Task: estimate the r2SCAN+rVV10 result for fcc Pt(111)/tetragonal Nb5Te4(110).
Answer: W_sep 2.42 J/m2, shortest interatomic distance across the interface 2.60 Å and contact potential difference V_CPD 1.95 eV